Calculated properties

compound & symmetry & functional & result \\
\hline
Ga$_5$N$_4$Sb & Cm, no. 8 & r2SCAN & cell volume V (20 atoms) 278.1 Å³ \\
YFe$_2$GeP & I4mm, no. 107 & MACE-MPA-0 (machine-learned potential) & cell volume V 147.4 Å³; number of formula units Z 2 \\
Ba$_3$Mg$_6$Pt$_3$AgAu$_2$ & Fmm2, no. 42 & SCAN+rVV10 & cell volume V (Z = 4) 1399 Å³ \\
Ga2AlN2As & Cm & PBEsol & cell volume V 169.1 Å³; number of formula units Z 2 \\